Computed values

r2SCAN meta-GGA predicts that Sc2PtSn (P4/mmm) has a plasma frequency of 4.58 eV, a rms Fermi velocity of 6.11 ×10⁵ m/s, a resistivity times mean free path of 14.8 ×10⁻¹⁶ Ω m², a lowest plasma frequency of 4.53 eV, a highest plasma frequency of 4.61 eV and a resistivity times mean free path along best axis of 14.5 ×10⁻¹⁶ Ω m².
r2SCAN meta-GGA gives Fe3Co (P2/m, monoclinic) a density of 8.20 g/cm³.
r2SCAN meta-GGA gives Y5In6 (Immm, orthorhombic) an electrons per atom (filled shells, Y 4d) of 2.1, a band centre from the Fermi level (filled shells, Y 4d) of -1.95 eV, an electrons per atom (filled shells, In 5s) of 1.2, a band centre from the Fermi level (filled shells, In 5s) of -5.70 eV, an electrons per atom (filled shells, In 5p) of 2.1 and a band centre from the Fermi level (filled shells, In 5p) of -2.10 eV.
r2SCAN+rVV10 gives CaF2(110) (fluorite structure) covered by Pb(111) (remark: this method failed a lab check: a work of adhesion's change between two substrates) a work of separation of 0.34 J/m², a work of adhesion (at most twice the metal's surface energy) of 0.34 J/m² and a contact angle of 106 degrees.
r2SCAN+rVV10 with HSE06 band edges gives a TiN(110) contact to monolayer MoS2 (remark: this method failed a lab check: a barrier's change between two contacts, against spectra) an electron barrier of 0.335 eV and a hole barrier of 1.74 eV.
r2SCAN meta-GGA predicts that Pd3Se2 (R32, rhombohedral) has a colour CIELAB (L*) of 82, a colour CIELAB (a*) of -2, a colour CIELAB (b*) of 7 and a colour CIELAB (C*) of 7.
r2SCAN meta-GGA predicts that Tb2Al3Si2 (C2/m, monoclinic) has a states at the Fermi level of 0.28 per eV per atom.
PBEsol+D3 predicts that Ag3SeF (R3, rhombohedral) (fixed Ag3SF cell) has a calculated smallest direct gap of 1.001 eV.
HSE06 with spin–orbit coupling gives free holes in BaSrGe (Pnma, orthorhombic) a Seebeck coefficient at 300 K (doping 1e+18 per cm³) of 393 μV/K, a Seebeck coefficient at 300 K (doping 1e+19 per cm³) of 204 μV/K and a Seebeck coefficient at 300 K (doping 1e+20 per cm³) of 65 μV/K.
r2SCAN meta-GGA predicts that La3Au4Si4 (Immm, orthorhombic) has a colour CIELAB (L*) of 74, a colour CIELAB (a*) of 0.00, a colour CIELAB (b*) of 3 and a colour CIELAB (C*) of 3.
r2SCAN meta-GGA gives Ba3Zn2O5 (Immm, orthorhombic) a lowest optical phonon at the zone centre (negative if imaginary) of -142.4 cm⁻¹.
PET-OMAD-S (machine-learned potential) gives InGaBi2 (P-4m2, tetragonal) (remark: metallic, and in good metals electrons carry most of the heat; the lattice part leaves out scattering by electrons, so may be too high) a mean lattice thermal conductivity at 300 K of 4.122 W/(m K), a lattice thermal conductivity across the c axis at 300 K of 3.974 W/(m K), a lattice thermal conductivity along the c axis at 300 K of 4.419 W/(m K) and a mean lattice thermal conductivity at 300 K with a single isotope of each element of 4.127 W/(m K).
r2SCAN with spin–orbit coupling predicts that KCuHfS3 (Cmcm) (remark: The undoped crystal's own electrons and holes change the coefficient by 10 μV/K or more up to 10¹⁸ per cm³ at 900 K, and the second set's often at heavier doping and lower temperature too. Those values hang on the gap, and on giving electrons and holes the same relaxation time. r2SCAN usually makes a gap too narrow. HSE06 gives these bands a gap of 1.64 eV) has a undoped conductivity over relaxation time (600 K) of 0.00088 ×10¹⁸ per Ω m s and a undoped conductivity over relaxation time (900 K) of 0.035 ×10¹⁸ per Ω m s.
r2SCAN with spin–orbit coupling predicts that AgScSnS4 (Imma, orthorhombic) (remark: The undoped crystal's own electrons and holes change the coefficient by 10 μV/K or more up to 10¹⁹ per cm³ at 600 K and up to 10²⁰ at 900 K, and the second set's often at heavier doping and lower temperature too. Those values, of which some even have their sign reversed, hang on the gap, and on giving electrons and holes the same relaxation time. r2SCAN usually makes a gap too narrow. HSE06 gives these bands a gap of 0.92 eV) has a undoped conductivity over relaxation time (c, 300 K) of 0.0014 ×10¹⁸ per Ω m s, a undoped conductivity over relaxation time (c, 600 K) of 0.14 ×10¹⁸ per Ω m s and a undoped conductivity over relaxation time (c, 900 K) of 0.79 ×10¹⁸ per Ω m s.
r2SCAN meta-GGA predicts that WIn2AsO8 (Cmmm, orthorhombic) has a volume of 11.7 Å³ per atom.
DD-RSH-CAM gives a B dopant on a Dy site in cubic dysprosium oxide (at (0, 0, 0), Wyckoff 8a) an emission width at 300 K (electron capture at charge +1) of 0.72 eV.